formula	symmetry	case	method	longitudinal sound velocity vl (polycrystalline) [km s⁻¹]	polycrystalline transverse sound velocity [km s⁻¹]	Debye temperature from elastic constants [K]
TiAuGa	F-43m	-	PET-OMAD-S (machine-learned potential)	4.567	2.383	302.0
MoMn2Si	Fm-3m	-	PET-OMAD-S (machine-learned potential)	7.054	3.652	535.7
Ag2InGaSSe3	P1	-	HISS	3.870	1.857	211.6
K2CaMgF6	Fm-3m	-	PET-MAD-S 1.6 (machine-learned potential)	6.042	3.308	448.7
MgYPt2	Fm-3m	-	PET-OMAD-S (machine-learned potential)	3.534	1.344	172.4
CoInO4	P21/c	-	DFT-PBEsol	6.010	3.467	523.9
Pb6SnO8	Fm-3m	-	SevenNet-0 (machine-learned potential)	3.799	1.958	246.2
IrCoZnGa	F-43m	-	PET-OMat-S (machine-learned potential)	4.837	2.474	349.6
TaSb	P213	on the lattice of ScSb	PET-OMat-S (machine-learned potential)	2.642	0.932	109.9